## Ba2F8Th [I4/mmm, no. 139]
r²SCAN results
Ba 5p orbital occupancy per atom: 5.9
occupied Ba 5p band center relative to the valence band maximum: -8.23 eV
Th 6d orbital occupancy per atom: 1.1
occupied Th 6d band center relative to the valence band maximum: -1.97 eV
Th 5f orbital occupancy per atom: 0.6
occupied Th 5f band center relative to the valence band maximum: -1.03 eV

## C9H11CdClN6O [P-1, no. 2]
r2SCAN+rVV10 results
N 2p orbital occupancy per atom: 3.3
occupied N 2p band center relative to the valence band maximum: -4.09 eV
H 1s orbital occupancy per atom: 0.7
occupied H 1s band center relative to the valence band maximum: -5.08 eV
Cl 3p orbital occupancy per atom: 5.7
occupied Cl 3p band center relative to the valence band maximum: -0.61 eV

## C4LaY [C2/m, no. 12]
r²SCAN results
La 5d orbital occupancy per atom: 1.8
lanthanum 5d band centre (filled states only, Fermi level at zero): -3.87 eV
La 4f orbital occupancy per atom: 0.2
lanthanum 4f band centre (filled states only, Fermi level at zero): -2.77 eV
Y 4d orbital occupancy per atom: 1.7
yttrium 4d band centre (filled states only, Fermi level at zero): -3.99 eV

## Ga4IrLa [Cmcm, no. 63]
r²SCAN results
La 5d orbital occupancy per atom: 2.3
lanthanum 5d band centre (filled states only, Fermi level at zero): -2.65 eV
La 4f orbital occupancy per atom: 0.2
lanthanum 4f band centre (filled states only, Fermi level at zero): -1.66 eV
Ir 5d orbital occupancy per atom: 8.0
iridium 5d band centre (filled states only, Fermi level at zero): -2.93 eV

## Co5P2Y [Immm, no. 71]
r²SCAN results
Y 4d orbital occupancy per atom: 2.3
yttrium 4d band centre (filled states only, Fermi level at zero): -2.93 eV
Co 3d orbital occupancy per atom: 7.9
cobalt 3d band centre (filled states only, Fermi level at zero): -2.09 eV
P 3p orbital occupancy per atom: 3.7
phosphorus 3p band centre (filled states only, Fermi level at zero): -5.41 eV

## Fe8La3Mg [R3m, no. 160]
r²SCAN results
La 5d orbital occupancy per atom: 2.9
lanthanum 5d band centre (filled states only, Fermi level at zero): -2.35 eV
La 4f orbital occupancy per atom: 0.2
lanthanum 4f band centre (filled states only, Fermi level at zero): -1.48 eV
Fe 3d orbital occupancy per atom: 6.7
iron 3d band centre (filled states only, Fermi level at zero): -2.48 eV

## FrKS [P4/nmm, no. 129]
r2SCAN+rVV10 results
K 3p orbital occupancy per atom: 6.0
occupied K 3p band center relative to the valence band maximum: -13.30 eV
S 3p orbital occupancy per atom: 5.4
occupied S 3p band center relative to the valence band maximum: -0.38 eV

## AlMn5V4 [P4/mmm, no. 123]
r²SCAN results
V 3d orbital occupancy per atom: 3.9
vanadium 3d band centre (filled states only, Fermi level at zero): -1.86 eV
Mn 3d orbital occupancy per atom: 5.8
manganese 3d band centre (filled states only, Fermi level at zero): -2.54 eV
Al 3p orbital occupancy per atom: 2.7
aluminum 3p band centre (filled states only, Fermi level at zero): -3.57 eV

## Al4C4Hf [P-3m1, no. 164]
r²SCAN results
Hf 5d orbital occupancy per atom: 2.7
Al 3p orbital occupancy per atom: 1.5
C 2p orbital occupancy per atom: 3.8
carbon 2p band centre (filled states only, Fermi level at zero): -2.93 eV

## Y3InO [I4/mmm]
r²SCAN results
O 2p orbital occupancy per atom: 4.9
oxygen 2p band centre (filled states only, Fermi level at zero): -6.24 eV

## BaAcBS4 [P21/m]
r²SCAN results
Ba 5p orbital occupancy per atom: 6.0
occupied Ba 5p band center relative to the valence band maximum: -12.30 eV
Ac 6d orbital occupancy per atom: 1.8
Ac 5f orbital occupancy per atom: 0.5
occupied Ac 5f band center relative to the valence band maximum: -2.68 eV
B 2p orbital occupancy per atom: 2.3

## AgBa2Zn2 [C2/m, no. 12]
r²SCAN results
Ba 5p orbital occupancy per atom: 6.0
barium 5p band centre (filled states only, Fermi level at zero): -14.23 eV
Ag 4d orbital occupancy per atom: 9.9
silver 4d band centre (filled states only, Fermi level at zero): -5.06 eV
Zn 3d orbital occupancy per atom: 10
zinc 3d band centre (filled states only, Fermi level at zero): -7.44 eV

## InO8P2Sr [C2/m, no. 12]
r²SCAN results
In 5s orbital occupancy per atom: 0.5
indium 5s band centre (filled states only, Fermi level at zero): -6.32 eV
In 5p orbital occupancy per atom: 0.7
indium 5p band centre (filled states only, Fermi level at zero): -4.71 eV
P 3p orbital occupancy per atom: 1.0
phosphorus 3p band centre (filled states only, Fermi level at zero): -4.63 eV

## Bi3Te8Tl3Zr [R-3m, no. 166]
r2SCAN+rVV10 results
Tl 6s orbital occupancy per atom: 1.9
occupied Tl 6s band center relative to the valence band maximum: -4.96 eV
Tl 6p orbital occupancy per atom: 1.2
Bi 6s orbital occupancy per atom: 2.0
occupied Bi 6s band center relative to the valence band maximum: -10.83 eV
Bi 6p orbital occupancy per atom: 2.5

## C3H18ClLaNO13P3 [Cc, no. 9]
r2SCAN+rVV10 results
N 2p orbital occupancy per atom: 3.0
occupied N 2p band center relative to the valence band maximum: -6.39 eV
H 1s orbital occupancy per atom: 0.5
occupied H 1s band center relative to the valence band maximum: -5.61 eV
La 5d orbital occupancy per atom: 1.1
occupied La 5d band center relative to the valence band maximum: -3.23 eV

## La2RhZn6 [P-3m1, no. 164]
r²SCAN results
La 5d orbital occupancy per atom: 2.9
lanthanum 5d band centre (filled states only, Fermi level at zero): -2.05 eV
La 4f orbital occupancy per atom: 0.2
lanthanum 4f band centre (filled states only, Fermi level at zero): -1.44 eV
Rh 4d orbital occupancy per atom: 8.6
rhodium 4d band centre (filled states only, Fermi level at zero): -2.07 eV

## Ti3MnRu2Al3 [P-62m]
r²SCAN results
Al 3p orbital occupancy per atom: 2.3
aluminum 3p band centre (filled states only, Fermi level at zero): -3.10 eV

## TiVAs [Pnma]
r²SCAN results
As 4p orbital occupancy per atom: 3.8
arsenic 4p band centre (filled states only, Fermi level at zero): -4.76 eV

## CaGe4LaPd2 [Amm2, no. 38]
r²SCAN results
Ge 4s orbital occupancy per atom: 1.4
germanium 4s band centre (filled states only, Fermi level at zero): -8.71 eV
Ge 4p orbital occupancy per atom: 2.9
germanium 4p band centre (filled states only, Fermi level at zero): -3.06 eV

## Ca2CdSnBr8 [P2/m]
r2SCAN+rVV10 results
Cd 4d orbital occupancy per atom: 10
occupied Cd 4d band center relative to the valence band maximum: -8.10 eV
Sn 5s orbital occupancy per atom: 2.0
occupied Sn 5s band center relative to the valence band maximum: -4.92 eV
Sn 5p orbital occupancy per atom: 1.4
Br 4p orbital occupancy per atom: 5.6

## HO7P2V [P21, no. 4]
r2SCAN+U results
O 2p orbital occupancy per atom: 5.0
occupied O 2p band center relative to the valence band maximum: -4.93 eV

## BaIn4Pt4 [P42/nmc, no. 137]
r²SCAN results
Ba 5p orbital occupancy per atom: 6.0
barium 5p band centre (filled states only, Fermi level at zero): -13.83 eV
Pt 5d orbital occupancy per atom: 9.1
platinum 5d band centre (filled states only, Fermi level at zero): -3.01 eV
In 5s orbital occupancy per atom: 1.2
indium 5s band centre (filled states only, Fermi level at zero): -5.88 eV

## RbPu(SO4)2 [P2/c]
r2SCAN+U results
S 3p orbital occupancy per atom: 1.2
occupied S 3p band center relative to the valence band maximum: -8.25 eV
O 2p orbital occupancy per atom: 4.8
occupied O 2p band center relative to the valence band maximum: -4.95 eV

## Ir2Mg2PdZn5 [P4/mbm, no. 127]
r²SCAN results
Ir 5d orbital occupancy per atom: 8.7
iridium 5d band centre (filled states only, Fermi level at zero): -2.53 eV
Pd 4d orbital occupancy per atom: 9.6
palladium 4d band centre (filled states only, Fermi level at zero): -3.05 eV
Zn 3d orbital occupancy per atom: 10
zinc 3d band centre (filled states only, Fermi level at zero): -7.50 eV

## Zr2Ni2In [Cmmm]
r²SCAN results
In 5p orbital occupancy per atom: 2.4
indium 5p band centre (filled states only, Fermi level at zero): -2.57 eV

## Ni5Pt3 [P4/mmm, no. 123]
r²SCAN results
Ni 3d orbital occupancy per atom: 8.8
nickel 3d band centre (filled states only, Fermi level at zero): -2.09 eV
Pt 5d orbital occupancy per atom: 9.0
platinum 5d band centre (filled states only, Fermi level at zero): -3.73 eV

## Ga2Y2Zn3 [C2/m, no. 12]
r²SCAN results
Ga 4p orbital occupancy per atom: 2.9
gallium 4p band centre (filled states only, Fermi level at zero): -2.52 eV

## Cu2Cr3TiSe8 [R-3m]
r²SCAN results
Se 4p orbital occupancy per atom: 4.6
selenium 4p band centre (filled states only, Fermi level at zero): -3.10 eV

## Ca2GaOSc [P4/mmm, no. 123]
r²SCAN results
O 2p orbital occupancy per atom: 5.2
oxygen 2p band centre (filled states only, Fermi level at zero): -5.78 eV

## AlCrRu2 [P4/mmm, no. 123]
r²SCAN results
Ru 4d orbital occupancy per atom: 7.4
ruthenium 4d band centre (filled states only, Fermi level at zero): -2.48 eV
Cr 3d orbital occupancy per atom: 4.8
chromium 3d band centre (filled states only, Fermi level at zero): -2.20 eV
Al 3p orbital occupancy per atom: 2.1
aluminum 3p band centre (filled states only, Fermi level at zero): -3.49 eV

## Ni2FeSe4 [C2/m]
r²SCAN results
Ni 3d orbital occupancy per atom: 8.6
nickel 3d band centre (filled states only, Fermi level at zero): -2.58 eV
Fe 3d orbital occupancy per atom: 6.4
iron 3d band centre (filled states only, Fermi level at zero): -3.73 eV
Se 4p orbital occupancy per atom: 4.6
selenium 4p band centre (filled states only, Fermi level at zero): -3.71 eV

## In5NbSc6 [Cmmm, no. 65]
r²SCAN results
Sc 3d orbital occupancy per atom: 1.8
scandium 3d band centre (filled states only, Fermi level at zero): -1.36 eV
Nb 4d orbital occupancy per atom: 4.6
niobium 4d band centre (filled states only, Fermi level at zero): -0.79 eV
In 5s orbital occupancy per atom: 1.2
indium 5s band centre (filled states only, Fermi level at zero): -5.86 eV